Simulation summary

r²SCAN predicts that ThS2 (Fm-3m) has a rise of pressure for each kelvin at fixed volume and 300 K by r2SCAN of 2.65 MPa/K. r²SCAN predicts that Mg3Pd2AuH3 (Pmmm) has a rise of pressure for each kelvin at fixed volume and 300 K by r2SCAN of 5.93 MPa/K.